Simulation summary

triclinic Ni2CuGe4O12 (space group P-1) / DFT-HSE06 / largest unsigned sphere-projected magnetic moment among nickel sites: 1.67 μ_B / largest unsigned sphere-projected magnetic moment among oxygen sites: 0.44 μ_B / largest unsigned sphere-projected magnetic moment among copper sites: 0.30 μ_B
K3GdSi2O7 (space group P63/mcm) / DFT-r2SCAN / electron occupation of the 3p subshell per silicon atom: 0.9 / VBM-referenced center of mass of the occupied Si 3p partial DOS: -3.66 eV / electron occupation of the 2p subshell per oxygen atom: 5.1 / VBM-referenced center of mass of the occupied O 2p partial DOS: -2.10 eV
hexagonal AlAuCuZr (space group P-6m2) / DFT-r2SCAN / L* (CIELAB colour): 76 / redness (a*): -2 / yellowness (b*): 1 / CIELAB chroma C*: 2
rhombohedral Fe3MnNbHf (space group R3m) / DFT-r2SCAN / G-modulus: 99 GPa / tensile modulus: 243 GPa
trigonal SnScNaBr6 (space group P-31c) / r2SCAN+rVV10 / Sc–Br nearest-neighbor distance: 2.66 Å / Na–Br nearest-neighbor distance: 2.88 Å / Sn–Br nearest-neighbor distance: 2.97 Å
tetragonal MoUK2O6 (space group I4/mmm) / r2SCAN+U / max. atomic-sphere spin moment m_s: 1.03 μ_B
orthorhombic Au2CuSr6 (space group Pnnm) / DFT-r2SCAN / Cu-site V_zz: -0.74 ×10²¹ V/m² / Cu quadrupolar asymmetry parameter η_Q: 0.57 / Cu quadrupolar coupling constant C_Q (absolute value): 3.91 MHz / highest Cu NQR frequency: 2.06 MHz
monoclinic C5H4BrClCuN (space group P21/c) / r2SCAN+rVV10 shifted to the HSE06 gap / refractive index n_b at 589 nm: 1.78 / index of refraction at 589 nm along a principal axis tilted 39° from a: 2.01 / principal index of refraction at λ = 589 nm with vibration direction 27° from c: 2.08
skutterudite cobalt triarsenide (space group Im-3), at the r²SCAN equilibrium geometry / PBE0 / calculated direct band gap: 1.23 eV; vs experimental value: band gap 0.18 eV (skutterudite, polycrystal, hot-pressed, resistivity)
tetragonal Al2TiLa5C2 (space group I4/mmm) / DFT-r2SCAN (remark: doubtful: the cell and its end members may not have kept one structure) / Ti3AlC–La3AlC mixing energy (Pm-3m endmembers as reference): 96.10 meV per atom
orthorhombic Mo2V3NbSi4 (space group Amm2) / DFT-PBEsol / V/N: 13.8 Å^3/atom
monoclinic aluminum niobate (AlNbO4) (space group P2/c), -1% equibiaxial strain in (100) / DFT-PBEsol / frequency of the lowest Γ-point optical mode (negative values denote imaginary frequencies): 154.1 cm^-1 / mean electronic dielectric constant ε_∞: 5.064 / mean long-wavelength refractive index: 2.250
monoclinic FeHfS3O12 (space group Cc) / DFT-HSE06 / largest unsigned sphere-projected magnetic moment among iron sites: 3.51 μ_B
trigonal ZrMgI6 (space group P-31c) / r2SCAN+rVV10 / ρ_calc: 4.80 g/cm3 / energy above the convex hull of competing phases: -3 meV per atom / cohesive energy: 3.19 eV per atom
cubic Au2AgMn (space group Fm-3m) / DFT-r2SCAN / partial DOS of Mn 3d states at E_F per eV and Mn atom: 0.27 / partial DOS of Ag 4d states at E_F per eV and Ag atom: 0.038 / partial DOS of Au 5d states at E_F per eV and Au atom: 0.050
orthorhombic Sc7As2Te2 (space group Imm2), neutral V_{Te} (8-fold site), 33-atom cell, μ_i = μ_i(pure element) / r2SCAN+SOC (remark: doubtful: it includes the strain energy of another functional's geometry) / energy of formation: 3.95 eV